Within r2SCAN+rVV10, C14 ZrAl2 in #194 is found to have a unit-cell volume of 209.9 Å³ and a number of formula units Z of 4.
Within PBEsol, TiCu2Sn in P4/mmm is found to have a cell volume of 60.04 Å³ and a number of formula units Z of 1.
monoclinic NbMo2Pt2Al6 in #8 was studied in r2SCAN, where its volume of the conventional unit cell (Z = 2) equals 338.2 Å³ and its volume per atom equals 15.37 Å³.
Ga2B3P5O20 in P1 was studied in r2SCAN, where its conventional cell volume equals 361.5 Å³ and its number of formula units Z equals 1.
Within LDA, tetragonal K2IClF2 in #107 is found to have a cell volume V of 265.2 Å³ and a number of formula units Z of 2.
Li3SbS4 in P-43m was studied in MACE-MPA-0 (machine-learned potential), where its cell volume equals 179.3 Å³ and its number of atoms in the cell equals 8.
Within r2SCAN, GeO2 in Pnma is found to have a volume of the unit cell of 121.5 Å³ and a number of atoms in the cell of 12.
Within r2SCAN, rhombohedral Li3Fe3PdO8 in #166 is found to have a volume of the conventional unit cell (hexagonal axes, 45 atoms) of 440.9 Å³.
Within r2SCAN, α′-Eu2SiO4 is found to have a conventional cell volume (28 atoms) of 384.4 Å³ and a volume per atom of 13.73 Å³.
tetragonal YPdMgGe2 in #119 was studied in HSE06, where its unit cell volume equals 188.2 Å³ and its number of formula units Z equals 2.
rhombohedral CdInPSe in #160 was studied in r2SCAN+D3(BJ)-ATM, where its unit cell volume (hexagonal axes) equals 322.3 Å³, its number of formula units Z equals 3 and its volume per atom equals 26.86 Å³.
Within r2SCAN+rVV10, CuPt-type InGaAs2 is found to have a cell volume (hexagonal axes) of 304.4 Å³ and a number of formula units Z of 3.